Calculated properties

We ran DFT (r2SCAN) on Mg2Si2As3P [C2] and found that its r²SCAN fraction of the positive part of CTE(300 K) compensated by modes with γ_i < 0 is 22 %, its mean linear thermal expansion coefficient at 300 K within the full quasi-harmonic approximation (r2SCAN) is 4.8 ppm/K, its maximum coefficient of linear thermal expansion in any direction at 300 K (r2SCAN) is 9.1 ppm/K, its minimum principal CTE α_min at 300 K (r2SCAN) is -3.6 ppm/K and its lowest axial thermal expansivity at 300 K from DFT with the r2SCAN functional is -3.6 ppm/K.

When rhombohedral CoHf₃S₆ [R3̄] is calculated with r2SCAN+SOC, the orbital moment per Co atom (M ∥ c) is 0.091 μ_B and the m_orb(Co) for M ∥ a is 0.075 μ_B.